Computed values

When La3SiC2O9F3 (Amm2) is calculated with SevenNet-l3i5 (machine-learned potential), the unit-cell volume (36 atoms) is 479.9 Å³.
We ran r2SCAN+D3 on rhombohedral Ti$_{3}$Ta$_{2}$S$_{6}$ (#166) and found that its unit-cell volume (hexagonal axes, Z = 3) is 524.4 Å³.
When Zr5Zn4 (P63/mcm) is calculated with r2SCAN, the unit-cell volume (Z = 2) is 344.5 Å³ and the volume per atom is 19.14 Å³.
When HfZn3Al3 (R-3m) is calculated with HSE06, the unit-cell volume (hexagonal axes) is 384.7 Å³ and the number of atoms in the cell is 21.
We ran PET-OMAD-S (machine-learned potential) on tetragonal MgTaNi$_{2}$ (#123) and found that its unit-cell volume (Z = 1) is 58.02 Å³.
When Mg3PbSe4 (Pmmm) is calculated with r2SCAN, the unit-cell volume is 184.6 Å³ and the number of atoms in the cell is 8.
We ran r2SCAN+rVV10 on hexagonal Zr$_{2}$S (#194) and found that its unit-cell volume (6 atoms) is 121.6 Å³.
We ran rVV10 on hexagonal HfMoS$_{2}$Te$_{2}$ (#187) and found that its unit-cell volume (6 atoms) is 145.9 Å³.
When hexagonal La$_{2}$Cu$_{2}$PbSn (#187) is calculated with PET-OMAD-S (machine-learned potential), the unit-cell volume (Z = 1) is 144.6 Å³.
We ran PBEsol on orthorhombic LaFeSi$_{2}$ (#63) and found that its unit-cell volume is 280.0 Å³ and its number of atoms in the cell is 16.
When tetragonal RhPt (#123) is calculated with PBEsol, the unit-cell volume is 28.51 Å³ and the number of formula units Z is 1.
We ran r2SCAN+U on hexagonal Rb$_{2}$LiCoF$_{6}$ (#186) and found that its unit-cell volume (Z = 2) is 281.6 Å³.
We ran r2SCAN+rVV10 on monoclinic Cs$_{2}$Cd$_{5}$SnSe$_{8}$ (#15) and found that its unit-cell volume (128 atoms) is 4093 Å³.
When monoclinic Ag$_{3}$Cd$_{2}$AsO$_{6}$ (#12) is calculated with r2SCAN, the unit-cell volume (Z = 2) is 337.7 Å³.
When hexagonal LaNiBi (#194) is calculated with optB88-vdW, the unit-cell volume (6 atoms) is 149.4 Å³ and the volume per atom is 24.90 Å³.
We ran SCAN+rVV10 on SnSi2O6 (C2) and found that its unit-cell volume (18 atoms) is 244.3 Å³.